Calculated properties

With r2SCAN+rVV10, we obtain for PbSbS2Cl (P2_1/m) an ionization potential of the 2D sheet of 5.31 eV, an electron affinity E_EA of the free-standing monolayer of 3.70 eV, a layer height h from lowest to highest nucleus of 6.53 Å, a repeat distance per layer in the bulk of 8.62 Å and a nearest atom-pair distance across the interlayer gap of 3.22 Å.